DFT results

4H-SiC, S-vacancy pair (S_{C}–Va_{C}) by HSE06 (remark: S_C–v_C(+4) may not be converged; shallow levels aren't counted) => highest stable q 4 e
BN (F-43m), C on N's site next to a vacancy of B by HSE06 (remark: C_N–v_B(+1) can rearrange into a lower defect; C_N–v_B can rearrange into a lower defect; shallow levels aren't counted) => highest stable q 1 e
wurtzite GaN (P63mc), In on Ga's site next to Mg on Ga's site by HSE06 (remark: a level of In_Ga–Mg_Ga(0) may be missing; shallow levels aren't counted) => highest stable q 0 e
sinoite (Si2N2O), F-N pair (F_{O}–N_{O}) by HSE06 (remark: shallow levels aren't counted) => highest stable q 1 e
HfSiO4 (I41/amd), Al on Si's site next to Y on Hf's site by HSE06 (remark: the host may rearrange around Al_Si–Y_Hf(+1); shallow levels aren't counted) => highest stable q 1 e
diamond cubic Si, Zn-Co pair (Zn_{Si}–Co_{i}) by HSE06 (remark: shallow levels aren't counted) => highest stable q 1 e, minimum stable defect charge q -1 e
hexagonal La2O3 (P-3m1), Ge on La's site next to interstitial O by HSE06 (remark: shallow levels aren't counted) => highest stable q 3 e
alpha-Al2O3, F-Ge pair (F_{O}–Ge_{Al}) by HSE06 (remark: shallow levels aren't counted) => highest stable q 2 e